First-principles data

Compound	Symmetry	Method	Remark	Elastic constant C12 [GPa]	Elastic constant C13 [GPa]	Elastic constant C33 [GPa]	Elastic constant C44 [GPa]	Largest spin moment on one atom [μB]	Poisson's ratio (Hill average)	expt.
CrS	P63/mmc, #194	PBEsol	not the ground state	35.13	65.11	216.4	110.5	2.290	0.177	CrS (monoclinic, C2/c): ordered moment = 3.4 μB (for Cr, neutron diffraction)